Computed values

Ru3ZrY2 [Cmmm, #65] was studied in DFT (r2SCAN), where its volume equals 18.7 Å³/atom. P63/mmc Re(0001) on F-43m CdS(111)A was studied in r²SCAN+rVV10 (remark: this method failed a lab check: work of separation), where its work of separation equals 2.06 J/m². Within DFT (r2SCAN), Nb3B2S [P63/mmc, #194] is found to have a quadrupole coupling size (S) of 3.34 MHz and a highest NQR line (S) of 1.67 MHz. Within DFT (LDA), TlKS3 [Cmc21, #36] (under +3.38% shear between [001] and [010]) is found to have a theoretical smallest direct gap of 0.816 eV.